Calculations on K2O3Sn (space group Pnma) with G0W0 with the Bethe-Salpeter equation (from r2SCAN) yield a computed Eg^opt (G0W0+BSE) of 4.11 eV, a G0W0-BSE energy of the first direct exciton of 4.11 eV and a computed exciton binding energy included in the optical gap of 0.80 eV.

Calculations on Mg2ZnS3 (space group Cc) with G0W0 with the Bethe-Salpeter equation (from r2SCAN) yield a computed Eg^opt (G0W0+BSE) of 4.63 eV, a G0W0-BSE energy of the first direct exciton of 4.63 eV and a computed exciton binding energy included in the optical gap of 0.20 eV.